DFT results

PET-OMat-S (machine-learned potential) run on PbSe (P6_3/mmc, #194) finished: cell volume = 120.4 Å³, number of formula units Z = 2
r2SCAN meta-GGA run on Zn3InGaO6 (R3m, #160) finished: cell volume (hexagonal axes) = 388.4 Å³, number of atoms in the cell = 33, volume per atom = 11.77 Å³
r2SCAN+rVV10 run on Li4BaMg2 (I4/mmm) finished: cell volume (14 atoms) = 369.5 Å³
r2SCAN+D4 run on Cd2SeI2 (I-4m2, #119) finished: cell volume (10 atoms) = 364.3 Å³
r2SCAN meta-GGA run on TeO3 (Fd-3m) finished: cell volume = 1007 Å³, number of atoms in the cell = 64
SevenNet-l3i5 (machine-learned potential) run on Ca2Ag2BiSb (Pmc21) finished: cell volume = 315.7 Å³, number of atoms in the cell = 12, volume per atom = 26.31 Å³
PBE+D3(BJ) run on ordered InTe0.25Se0.5S0.25 (P3m1, #156) finished: cell volume (8 atoms) = 240.6 Å³, volume per atom = 30.07 Å³
TM run on Zr2Si (P4/nmm, #129) finished: cell volume (Z = 2) = 115.8 Å³, volume per atom = 19.30 Å³
r2SCAN meta-GGA run on Ba3SrNb2O9 (P321, #150) finished: cell volume = 233.8 Å³, number of atoms in the cell = 15, volume per atom = 15.59 Å³
SevenNet-l3i5 (machine-learned potential) run on alpha-AgGaO2 finished: cell volume (hexagonal axes) = 150.6 Å³, number of formula units Z = 3
WC run on GaAl2AsP2 (P3m1, #156) finished: cell volume = 129.1 Å³, number of formula units Z = 1
r2SCAN meta-GGA run on La4O4S3 (Amm2, #38) finished: cell volume = 442.0 Å³, number of formula units Z = 2